At the PBEsol+DMFT at 600 K with a fixed double counting, paramagnetic level, orthorhombic Cr1 Ga4 [#58] shows a DMFT-calculated electronic gap of the paramagnet of 0.0 eV, an instantaneous local moment from dynamical mean-field theory of 3.934 Bohr magnetons and a local magnetic moment at long times in dynamical mean-field theory of 3.74 Bohr magnetons.

At the r²SCAN+DMFT at 600 K with a fixed double counting, paramagnetic level, orthorhombic cobalt monoboride [#62] (double counting: fixed, bands: r2scan, kelvin: 600) shows a DMFT-calculated electronic gap of the paramagnet of 0.0 eV, a DMFT mass enhancement of 1.28 and a largest long-time local moment (z component, paramagnetic DMFT) of 0.05 Bohr magnetons. As measured, CoB (Pnma) has a band gap of 0 eV (a metal, no gap).